First-principles data

With PBEsol, harmonic, we obtain for CdTm2Ge2 (space group #127) an ω_max (PBEsol phonons) of 250 cm^-1, a most negative imaginary-mode wavenumber calculated with the PBEsol functional (0 if none) of 0 cm^-1, a PBEsol frequency of the lowest zone-center optical mode (imaginary given as negative) of 50 cm^-1, a Ge-projected mean phonon frequency from PBEsol of 165 cm^-1, a PBEsol rms displacement of Ge along one axis at 298 K of 0.078 Å and a PBEsol rms displacement of Ge along one axis at 0 K of 0.0399 Å.
With PBEsol, harmonic, we obtain for FeMgGd2O6 (space group #148) an ω_max (PBEsol phonons) of 713 cm^-1, a most negative imaginary-mode wavenumber calculated with the PBEsol functional (0 if none) of 0 cm^-1 and a PBEsol frequency of the lowest zone-center optical mode (imaginary given as negative) of 68 cm^-1.
Calculations on GaPtTm (space group #62) with PBEsol, harmonic yield an ω_max (PBEsol phonons) of 214 cm^-1, a most negative imaginary-mode wavenumber calculated with the PBEsol functional (0 if none) of 0 cm^-1, a PBEsol frequency of the lowest zone-center optical mode (imaginary given as negative) of 46 cm^-1, a Pt-projected mean phonon frequency from PBEsol of 97 cm^-1, a PBEsol rms displacement of Pt along one axis at 298 K of 0.083 Å and a PBEsol rms displacement of Pt along one axis at 0 K of 0.0324 Å.
With PBEsol, harmonic, we obtain for SnAgTm (space group #189) an ω_max (PBEsol phonons) of 188 cm^-1, a most negative imaginary-mode wavenumber calculated with the PBEsol functional (0 if none) of 0 cm^-1, a PBEsol frequency of the lowest zone-center optical mode (imaginary given as negative) of 51 cm^-1, a Sn-projected mean phonon frequency from PBEsol of 132 cm^-1, a PBEsol rms displacement of Sn along one axis at 298 K of 0.089 Å and a PBEsol rms displacement of Sn along one axis at 0 K of 0.0367 Å.